DFT-r2SCAN run on AlCuSm (P-62m) finished: G = 38.1 GPa, Young's modulus of elasticity = 98.9 GPa, Poisson's ratio σ = 0.30, density = 6.74 g/cm^3, bulk modulus under hydrostatic loading = 81.5 GPa, universal elastic anisotropy index = 0.64
DFT-r2SCAN run on Sc2SiS (R-3m) finished: G = 48 GPa, Young's modulus of elasticity = 122 GPa
DFT-r2SCAN run on FeCa6N5 (Pnma) finished: G = 38 GPa, Young's modulus of elasticity = 99 GPa
DFT-r2SCAN run on Rb2ThMo3O12 (C2/c) finished: G = 19.0 GPa, Young's modulus of elasticity = 48.0 GPa, Poisson's ratio σ = 0.27, density = 4.93 g/cm^3, bulk modulus under hydrostatic loading = 33.1 GPa, universal elastic anisotropy index = 0.58; vs experiment: Rb2ThMo3O12 (monoclinic): density = 4.99 g/cm³ (single crystal)
DFT-r2SCAN run on Al2Ca3Si3S12 (Ia-3d) finished: G = 38 GPa, Young's modulus of elasticity = 97 GPa
DFT-r2SCAN run on Fe4NbTi3 (P4/mmm) finished: G = 63.4 GPa, Young's modulus of elasticity = 160 GPa, Poisson's ratio σ = 0.26, density = 6.90 g/cm^3, bulk modulus under hydrostatic loading = 111 GPa, universal elastic anisotropy index = 0.14
DFT-r2SCAN run on AlHf4As (I422) finished: G = 89.2 GPa, Young's modulus of elasticity = 219 GPa, Poisson's ratio σ = 0.23, density = 11.6 g/cm^3, bulk modulus under hydrostatic loading = 135 GPa, universal elastic anisotropy index = 0.13
DFT-r2SCAN run on Zr2Fe2Ir2GaAl (P-4m2) finished: G = 61.6 GPa, Young's modulus of elasticity = 165 GPa, Poisson's ratio σ = 0.34, density = 10.4 g/cm^3, bulk modulus under hydrostatic loading = 172 GPa, universal elastic anisotropy index = 1.1
DFT-r2SCAN run on Pt5Y4Ca (P4/mmm) finished: G = 39.5 GPa, Young's modulus of elasticity = 105 GPa, Poisson's ratio σ = 0.33, density = 10.8 g/cm^3, bulk modulus under hydrostatic loading = 104 GPa, universal elastic anisotropy index = 0.02
DFT-r2SCAN run on Zr9O2N4 (P-3c1) finished: G = 119 GPa, Young's modulus of elasticity = 297 GPa
DFT-r2SCAN run on Ba4OF6 (P42/nmc) finished: G = 20.8 GPa, Young's modulus of elasticity = 55.5 GPa, Poisson's ratio σ = 0.34, density = 4.76 g/cm^3, bulk modulus under hydrostatic loading = 56.6 GPa, universal elastic anisotropy index = 0.10
r2SCAN+rVV10 run on SrRbI3 (Cmcm) finished: G = 7 GPa, Young's modulus of elasticity = 18 GPa
DFT-r2SCAN run on Rh3Zr2Y (P4/mmm) finished: G = 33.8 GPa, Young's modulus of elasticity = 93.7 GPa, Poisson's ratio σ = 0.39, density = 8.64 g/cm^3, bulk modulus under hydrostatic loading = 137 GPa, universal elastic anisotropy index = 0.43
r2SCAN+rVV10 run on C6H15NO2 (P-1) finished: G = 4.6 GPa, Young's modulus of elasticity = 12.2 GPa, Poisson's ratio σ = 0.33, density = 1.15 g/cm^3, bulk modulus under hydrostatic loading = 11.1 GPa, universal elastic anisotropy index = 2.2
DFT-r2SCAN run on Ti9Cd2Tl2Al2C5 (R3m) finished: G = 83 GPa, Young's modulus of elasticity = 205 GPa
DFT-r2SCAN run on PtMn3 (P-4m2) finished: G = 62 GPa, Young's modulus of elasticity = 158 GPa